BrCl₅K₂Tc [I4mm] / r2SCAN+rVV10 / computed band gap: 1.89 eV
Ga₃SrY [Cmcm] / r2SCAN meta-GGA / mean Bader charge (Sr): 1.26 e / mean Bader charge (Y): 1.67 e / mean Bader charge (Ga): -0.98 e
C₃H₄KN₇O [P2₁], p-type transport / r2SCAN with spin–orbit coupling (remark: The holes are so heavy that they may hop rather than move in bands, which the calculation assumes) / Seebeck coefficient at 300 K (doping 1e+18 per cm³): 726 μV/K / Seebeck coefficient at 300 K (doping 1e+19 per cm³): 528 μV/K / Seebeck coefficient at 300 K (doping 1e+20 per cm³): 330 μV/K / Seebeck coefficient at 300 K (doping 1e+21 per cm³): 134 μV/K
AgZnPS4 [Pna21], Zn on Ag's site / HSE06 hybrid DFT / transition level above valence band (+1/-1): 2.53 eV / transition level below conduction band (+1/-1): 0.86 eV / transition level above valence band (-1/-3): 3.32 eV / transition level below conduction band (-1/-3): 0.07 eV
Pb4Hf3TeO13 [R3m] / r2SCAN meta-GGA / volume: 14.6 Å³ per atom
As₂KO₅Rb₃ [Cm] / r2SCAN meta-GGA / nearest neighbours (As–O): 1.73 Å / nearest neighbours (K–O): 2.68 Å / nearest neighbours (Rb–O): 2.74 Å
amorphous ZrO2, interstitial Zn, mean over sites / HSE06 hybrid DFT (remark: this method missed its lab check; a learned potential made the glass) / vertical level above valence band (charge +1 to +2): 2.19 eV / vertical level below conduction band (charge +1 to +2): 2.99 eV / vertical level above valence band (charge +1 to 0): 4.56 eV / vertical level below conduction band (charge +1 to 0): 0.62 eV / vertical level above valence band (charge 0 to +1): 2.26 eV / vertical level below conduction band (charge 0 to +1): 2.95 eV
GaNb₆Pt [Pm-3] / PET-OMat-S (machine-learned potential) / lowest optical phonon at the zone centre (negative if imaginary): 92.02 cm⁻¹